Computed values

formula  space group  case  functional  remark  result
Ag<sub>4</sub>Sr<sub>2</sub>Sb<sub>3</sub>As  P-4m2  -  r²SCAN+rVV10  -  ⟨q<sub>Bader</sub>⟩(Sr) 1.45 e; ⟨q<sub>Bader</sub>⟩(Ag) -0.23 e; ⟨q<sub>Bader</sub>⟩(Sb) -0.49 e; ⟨q<sub>Bader</sub>⟩(As) -0.54 e
AgZnNiF<sub>6</sub> (silver zinc nickel fluoride)  C2/c  (011)-oriented surface, outermost layer F, subsurface 2 F  r²SCAN+U  -  empty surface state depth below E<sub>C</sub> 0.18 eV; direction-averaged surface stress (tensile positive) 1.1 N/m
Ba8Si6Bi  Pbcn  -  DFT-r2SCAN  -  electric field gradient V<sub>zz</sub> at Bi 25.3 ×10²¹ V/m²; η<sub>Q</sub>(Bi) 0.03; magnitude of the Bi quadrupole coupling constant 258 MHz; highest nuclear quadrupole resonance frequency of bismuth 43.0 MHz
Ca<sub>2</sub>Cu<sub>3</sub>Zn<sub>8</sub>Al<sub>6</sub> intermetallic  R-3m  (0001)-oriented surface  DFT-PBEsol  -  surface formation energy 1.11 J/m^2
YHfIrO<sub>6</sub> (yttrium hafnium iridium oxide)  P-31c  -  DFT-r2SCAN  -  CBM effective mass 5.30 m_0
Fm-3m GdSb(100) on F-43m AlSb(100)  -  -  r²SCAN+rVV10  this method failed a lab check: work of separation  work of separation per unit area 1.18 J/m^2
film of orthorhombic Ag<sub>3</sub>Sn(100) on trigonal Pr<sub>2</sub>O<sub>2</sub>Se(01-11)  -  -  r²SCAN+rVV10  this method failed a lab check: work of separation  work of separation per unit area 0.725 J/m^2
BaPtCu intermetallic  P-6m2  -  HSEsol+SOC  -  calculated E<sub>gap</sub> 0.00 eV
Al<sub>5</sub>P<sub>3</sub>As<sub>2</sub>  R3m  -  DFT (LDA)  -  calculated minimum direct band gap 2.184 eV
AgGa<sub>5</sub>Se<sub>8</sub> (silver gallium selenide)  P1  -  DFT-HSE06  -  calculated E<sub>gap</sub> 1.70 eV
a-Te<sub>50</sub>S<sub>30</sub>P<sub>15</sub>Si<sub>5</sub>  -  -  r²SCAN+rVV10  a learned potential made the glass; the alloy has partly unmixed  density 4.23 g cm⁻³
Ce2Ni2Sn  Immm  -  DFT-PBEsol  -  magnetic moment per atom 0.11 μ_B/atom
Al<sub>2</sub>SbP  P-4m2  valence-band holes  HSE06+SOC  -  maximum S²σ/τ at room temperature for abs(S) ≥ 100 μV/K 4.8 ×10¹⁰ W/(m K² s); maximum S²σ/τ at 600 K for abs(S) ≥ 100 μV/K 49 ×10¹⁰ W/(m K² s)
Ca4Ti3O10  Pbca  O 1s core level, reference: IrO2, in space group 136  DFT-r2SCAN  -  electron binding energy with the valence band edge E<sub>v</sub> taken as zero 527.46 eV; core-electron binding energy shift (ΔCEBE) -2.54 eV; initial-state CLS -3.80 eV; screening contribution to the core-level shift 1.26 eV
Sc2Ni3Pd3  Pmmm  -  r²SCAN+SOC  -  μ₀M_spin 0.10 T
FeRu3  Pmmn  -  DFT-r2SCAN  -  magnetic moment per atom 0.00 μ_B/atom
Ga<sub>2</sub>CuAsTe<sub>2</sub>  I-4m2  -  DFT-r2SCAN  -  r2SCAN electron-phonon coupling constant λ at a doping of 0.1 holes per atom 0.23; Allen–Dynes log-average phonon frequency (0.1 holes/atom, r2SCAN) 9.6 meV; r2SCAN-based critical temperature for superconductivity in anisotropic theory under p-type doping of 0.1 holes per atom 0.0 K; r2SCAN-calculated critical temperature for superconductivity at a hole doping level of 0.1 per atom 0.0 K
MgCu2-type Pd<sub>2</sub>Ba  -  -  DFT-r2SCAN  -  imaginary part of the interband dielectric function at 0.5 eV 8.4; imaginary part of the interband dielectric function at 0.75 eV 22; imaginary part of the interband dielectric function at 1 eV 16; imaginary part of the interband dielectric function at 1.25 eV 16; imaginary part of the interband dielectric function at 1.5 eV 18; imaginary part of the interband dielectric function at 2 eV 24
C<sub>13</sub>H<sub>23</sub>N<sub>3</sub>O<sub>3</sub>  P1  -  r²SCAN+rVV10  -  elastic constant C<sub>44</sub> 8.3 GPa; elastic constant C<sub>55</sub> 4.0 GPa; elastic constant C<sub>66</sub> 5.9 GPa; elastic constant C<sub>14</sub> -2.7 GPa; elastic constant C<sub>15</sub> -1.3 GPa; elastic constant C<sub>16</sub> 0.5 GPa
Sr<sub>2</sub>FeO<sub>3</sub> (strontium iron oxide)  Immm  -  r²SCAN+SOC  -  magnetocrystalline anisotropy coefficient 0.013 MJ/m³; magnetocrystalline energy 0.0075 meV per magnetic atom
Tl<sub>2</sub>HgZnCl<sub>6</sub> (thallium mercury zinc chloride)  C2/m  -  r²SCAN+rVV10 shifted to the HSE06 gap  -  real part of the refractive index for E ∥ b at 589 nm 2.07; refractive index at 589 nm at 24° to the c axis 2.09; 589 nm refractive index along an indicatrix axis inclined at 11° to a 2.16
Sn4S2Se5Te  P3m1  -  r²SCAN+rVV10  -  a-axis lattice constant 3.812 Å; c lattice constant 25.02 Å; density 5.598 g cm⁻³; mean nearest-neighbour distance 2.696 Å
Mg<sub>5</sub>In intermetallic  Amm2  (100)-oriented surface, t<sub>film</sub> = 8.1 Å  HSE03  doubtful: it includes the strain energy of another functional's geometry  surface formation energy 0.68 J/m^2
AlSbO<sub>4</sub>  Pnc2  -  DFT-r2SCAN  -  elastic constant C<sub>11</sub> 425 GPa; elastic constant C<sub>12</sub> 146 GPa; elastic constant C<sub>13</sub> 121 GPa; elastic constant C<sub>22</sub> 339 GPa; elastic constant C<sub>23</sub> 167 GPa; elastic constant C<sub>33</sub> 368 GPa
chalcopyrite GaAgS<sub>2</sub>  -  S<sub>Ga</sub> defect, at the defect's most favorable μ limit  r²SCAN with HSE06 band edges  -  defect formation energy at the valence band maximum (q = +1) 1.86 eV; defect formation energy at the valence band maximum (q = 0) 2.24 eV; defect formation energy at the valence band maximum (q = -1) 3.35 eV
vertical ZrSeS/MoSeTe heterostructure of monolayers  -  -  r²SCAN+rVV10 with HSE06 band edges  unreliable, as it has next to no gap  conduction band offset ΔE<sub>c</sub> (positive if lower in MoSeTe) -1.32 eV
GaAs–MgS heterointerface, coherently strained to (110)-oriented GaAs  -  -  HSE06+SOC  this method failed a lab check: barrier for electrons  conduction band offset ΔE<sub>c</sub> (positive if lower in GaAs) 0.534 eV
ZrTiNb<sub>4</sub>Cd<sub>2</sub> intermetallic  Pmmm  2/2 superlattice  DFT-HSE06  -  D(E) averaged from about 0.4 eV below to about 0.4 eV above E<sub>F</sub> 0.860 states/eV per atom
Sn<sub>3</sub>GeTe<sub>4</sub>  R3m  -  HSE06+SOC  -  intrinsic Seebeck coefficient along the a axis at room temperature 28 μV K⁻¹; intrinsic Seebeck coefficient along the a axis at 600 K 72 μV K⁻¹; intrinsic Seebeck coefficient along the a axis at 900 K 115 μV K⁻¹; intrinsic c-axis thermopower at room temperature 107 μV K⁻¹; intrinsic c-axis thermopower at 600 K 109 μV K⁻¹; intrinsic c-axis thermopower at 900 K 81 μV K⁻¹
BiSnSe  Cm  -  r²SCAN+rVV10  -  reflectance at a wavelength of 450 nm 59 %; reflectance at a wavelength of 550 nm 56 %; reflectance at a wavelength of 633 nm 57 %; reflectance at a wavelength of 650 nm 57 %
YAgO<sub>3</sub> (yttrium silver oxide)  Pbcm  -  DFT-r2SCAN  -  mean Ag on-site force constant 429 N/m; mean Y on-site force constant 162 N/m; mean O on-site force constant 188 N/m
KCuCO<sub>3</sub>F  Pmc2<sub>1</sub>  at a temperature of 300 K  DFT-r2SCAN  -  median mean free path of heat-carrying phonons 6.6 nm; median speed of heat-carrying phonons 2.3 km s⁻¹; median heat-carrier lifetime 2.7 ps